According to dielectric-dependent PBE0, amorphous Ga0.8Y0.2O1.5 on GaN (remark: a learned potential made the glass) has a theoretical insulator band gap of 4.906 eV.
According to dielectric-dependent PBE0, amorphous Ga0.6Ta0.4O1.16N0.5 on GaN (remark: a learned potential made the glass) has a theoretical insulator band gap of 4.431 eV.
According to dielectric-dependent PBE0, a-Hf0.8Al0.2O1.9 in contact with monolayer WSe2 (remark: a learned potential made the glass; this method failed its lab check) has a theoretical insulator band gap of 6.390 eV.
At the dielectric-dependent PBE0 level, amorphous Pr0.7Ba0.3O0.82N0.35 on GaN (remark: a learned potential made the glass; 4f levels left out) shows a theoretical insulator band gap of 2.498 eV.
According to dielectric-dependent PBE0, a-Si0.8Mg0.2O1.8 in contact with GaN (remark: a learned potential made the glass) has a theoretical insulator band gap of 8.71 eV.
At the dielectric-dependent PBE0 level, a-PrScO3 in contact with GaN (remark: a learned potential made the glass; 4f levels left out) shows a theoretical insulator band gap of 5.340 eV.
At the dielectric-dependent PBE0 level, a-In0.6Ta0.4O1.9 in contact with GaP (remark: a learned potential made the glass; this method failed its lab check) shows a theoretical insulator band gap of 4.389 eV.
At the dielectric-dependent PBE0 level, a-PTaO5 in contact with GaN (remark: a learned potential made the glass) shows a theoretical insulator band gap of 6.40 eV.
At the dielectric-dependent PBE0 level, a-Mg0.6Y0.4O1.2 in contact with GaN (remark: a learned potential made the glass) shows a theoretical insulator band gap of 5.739 eV.
At the dielectric-dependent PBE0 level, amorphous Al0.5Si0.5O0.7N0.7 on Si (remark: a learned potential made the glass; this method failed its lab check) shows a theoretical insulator band gap of 5.857 eV.
According to dielectric-dependent PBE0, a-Ti0.7Si0.3O2 in contact with GaN (remark: a learned potential made the glass) has a theoretical insulator band gap of 5.904 eV.
According to dielectric-dependent PBE0, a-Hf0.6Si0.4O2 in contact with GaN (remark: a learned potential made the glass) has a theoretical insulator band gap of 7.38 eV.
At the dielectric-dependent PBE0 level, a-Sc0.8Y0.2O1.5 in contact with GaN (remark: a learned potential made the glass) shows a theoretical insulator band gap of 5.954 eV.